First-principles data

r2SCAN+U run on RbMnF4 in P21/c finished: volume of the unit cell = 368.2 Å³, number of atoms in the cell = 24, volume per atom = 15.34 Å³
r2SCAN run on Ho3Mg2N4 in R-3m finished: cell volume (hexagonal axes, 27 atoms) = 362.6 Å³
EAM (force field) run on dhcp aluminum finished: unit cell volume = 66.87 Å³, number of atoms in the cell = 4
rVV10 run on TaOI2 in C2/m finished: unit cell volume = 439.0 Å³, number of atoms in the cell = 16
LDA run on NiPtAl in Pnma finished: volume of the conventional unit cell = 151.9 Å³, number of formula units Z = 4
r2SCAN run on LuThPt2 in P-1 finished: volume of the unit cell = 181.7 Å³, number of atoms in the cell = 8
r2SCAN run on AuHf3N2 in P63/mmc finished: unit-cell volume (12 atoms) = 173.2 Å³
OFR2 run on TiRuNiAl in F-43m finished: unit cell volume = 209.9 Å³, number of formula units Z = 4